DFT results

formula & symmetry & method & remark & B/G ratio & speed of longitudinal sound waves [km s⁻¹] & transverse speed of sound [km s⁻¹] & average sound velocity [km s⁻¹] & Debye characteristic temperature [K] & theoretical minimum κ$_{L}$ [W m-1 K-1] \\
\hline
Ga$_{2}$Zn$_{15}$Sc$_{2}$ & R$\bar{3}$m, No. 166 & DFT (r2SCAN) & metallic, and in good metals electrons carry most of the heat & 1.60 & 4.98 & 2.91 & 3.23 & 388 & 0.98 \\
MnAu2(CN)8·8H2O & P-1 & r2SCAN+rVV10 & - & 2.51 & 3.34 & 1.71 & 1.91 & 248 & 0.72 \\
TaHfP & Pnma, No. 62 & DFT (r2SCAN) & metallic, and in good metals electrons carry most of the heat & 1.79 & 5.13 & 2.90 & 3.23 & 377 & 0.93 \\
C$_{3}$H$_{10}$Cl$_{2}$N$_{2}$O$_{4}$ & P$\bar{1}$, No. 2 & r2SCAN+rVV10 & - & 2.17 & 3.97 & 2.12 & 2.37 & 335 & 1.0 \\
Mg$_{7}$H$_{4}$As$_{6}$O$_{24}$ & P$\bar{1}$, No. 2 & DFT (r2SCAN) & - & 1.86 & 6.68 & 3.74 & 4.16 & 554 & 1.6 \\
AlGa$_{8}$Y$_{2}$ & P4/mmm, No. 123 & DFT (r2SCAN) & metallic, and in good metals electrons carry most of the heat & 2.43 & 4.26 & 2.20 & 2.46 & 273 & 0.67 \\
USiSe & I4/mmm, No. 139 & DFT (r2SCAN) & metallic, and in good metals electrons carry most of the heat & 1.50 & 4.28 & 2.54 & 2.82 & 300 & 0.67 \\
Zr$_{4}$CuSe$_{4}$S$_{4}$ & F$\bar{4}$3m, No. 216 & DFT (r2SCAN) & metallic, and in good metals electrons carry most of the heat & 1.95 & 4.68 & 2.58 & 2.88 & 303 & 0.68 \\
AlZnY$_{3}$ & Cmcm, No. 63 & DFT (r2SCAN) & metallic, and in good metals electrons carry most of the heat & 1.52 & 4.81 & 2.85 & 3.15 & 320 & 0.68 \\
RhY$_{5}$Te$_{4}$ & I4/mmm, No. 139 & r2SCAN+rVV10 & metallic, and in good metals electrons carry most of the heat & 1.79 & 4.24 & 2.40 & 2.67 & 262 & 0.55 \\
CuMg$_{3}$Sc$_{3}$Ge$_{2}$ & P$\bar{6}$2m, No. 189 & DFT (r2SCAN) & metallic, and in good metals electrons carry most of the heat & 1.36 & 6.20 & 3.78 & 4.18 & 467 & 1.1 \\
CaNiAl3 & Pnma & DFT (r2SCAN) & metallic, and in good metals electrons carry most of the heat & 1.54 & 6.70 & 3.96 & 4.38 & 500 & 1.2 \\
GaCuTeSe & R3m, No. 160 & r2SCAN+rVV10 & metallic, and in good metals electrons carry most of the heat & 3.46 & 3.85 & 1.76 & 1.98 & 203 & 0.48 \\
LiH$_{3}$As$_{2}$O$_{7}$ & C2/m, No. 12 & DFT (r2SCAN) & - & 1.67 & 4.75 & 2.74 & 3.04 & 417 & 1.2 \\
Sr5Ga3 & I4/mcm & DFT (r2SCAN) & metallic, and in good metals electrons carry most of the heat & 2.00 & 3.35 & 1.83 & 2.04 & 185 & 0.36 \\
GaCu$_{2}$Y$_{2}$ & Cmmm, No. 65 & DFT (r2SCAN) & metallic, and in good metals electrons carry most of the heat & 2.74 & 4.31 & 2.14 & 2.40 & 264 & 0.65 \\